Simulation summary

compound & space group & functional & magnetic moment per formula unit [μB] \\
\hline
NaTlO₂ & R3̄m & r²SCAN+rVV10 & 0.00 \\